First-principles data

Task: estimate the r2SCAN, quasi-harmonic to first order, at constant pressure, with the electrons' part, if any result for cubic La<sub>3</sub>Ga<sub>5</sub>O<sub>12</sub> (lanthanum gallium garnet) (Ia-3d).
Answer: r2SCAN isobaric heat capacity at room temperature 396 J/(mol K)

Q: What does r2SCAN, quasi-harmonic to first order, at constant pressure, with the electrons' part, if any give for orthorhombic Sm<sub>3</sub>Mg<sub>4</sub>Ga<sub>4</sub> (Immm)?
A: The r2SCAN isobaric heat capacity at room temperature is 266 J/(mol K).

Task: estimate the r2SCAN, quasi-harmonic to first order, at constant pressure, with the electrons' part, if any result for cubic Zn<sub>4</sub>Be<sub>3</sub>Si<sub>3</sub>O<sub>13</sub> (P-43n).
Answer: r2SCAN isobaric heat capacity at room temperature 368 J/(mol K)

Task: estimate the r2SCAN, quasi-harmonic to first order, at constant pressure, with the electrons' part, if any result for tetragonal TiAuGa<sub>2</sub> (P4/mmm).
Answer: r2SCAN isobaric heat capacity at room temperature 99.6 J/(mol K)

Task: estimate the r2SCAN, quasi-harmonic to first order, at constant pressure, with the electrons' part, if any result for WTc2Si (Fm-3m).
Answer: r2SCAN isobaric heat capacity at room temperature 93.2 J/(mol K)

Task: estimate the r2SCAN, quasi-harmonic to first order, at constant pressure, with the electrons' part, if any result for rhombohedral MgTi(BO<sub>3</sub>)<sub>2</sub> (R-3).
Answer: r2SCAN isobaric heat capacity at room temperature 155 J/(mol K)

Task: estimate the r2SCAN, quasi-harmonic to first order, at constant pressure, with the electrons' part, if any result for orthorhombic Y<sub>3</sub>HfN<sub>4</sub> (Cmmm).
Answer: r2SCAN isobaric heat capacity at room temperature 166.4 J/(mol K)

Task: estimate the r2SCAN, quasi-harmonic to first order, at constant pressure, with the electrons' part, if any result for monoclinic GaVO<sub>4</sub> (gallium vanadate) (P2/c).
Answer: r2SCAN isobaric heat capacity at room temperature 107.4 J/(mol K)

Task: estimate the r2SCAN, quasi-harmonic to first order, at constant pressure, with the electrons' part, if any result for orthorhombic W<sub>2</sub>CoB<sub>2</sub> (Immm).
Answer: r2SCAN isobaric heat capacity at room temperature 100.0 J/(mol K)

Task: estimate the r2SCAN, quasi-harmonic to first order, at constant pressure, with the electrons' part, if any result for triclinic Ba<sub>31</sub>O<sub>30</sub>(OH)Br (P1).
Answer: r2SCAN isobaric heat capacity at room temperature 1517 J/(mol K)

Task: estimate the r2SCAN, quasi-harmonic to first order, at constant pressure, with the electrons' part, if any result for KAlTe2 (I4/mcm).
Answer: r2SCAN isobaric heat capacity at room temperature 97.6 J/(mol K)

Task: estimate the r2SCAN, quasi-harmonic to first order, at constant pressure, with the electrons' part, if any result for orthorhombic MgSiAs<sub>2</sub> (magnesium silicon arsenide) (Pna2<sub>1</sub>).
Answer: r2SCAN isobaric heat capacity at room temperature 89.2 J/(mol K)